First-principles data

1. LaGa2 on β-Ga2O3(-201): DFT-r2SCAN interface energy -1.37 J/m²
2. Zr5Pb3 on β-Ga2O3(100): DFT-r2SCAN interface energy -2.64 J/m²
3. Cr3Ge on Ge(111): DFT-r2SCAN interface energy 1.71 J/m²
4. CoGa3 on InAlAs2(001): DFT-r2SCAN interface energy 0.79 J/m²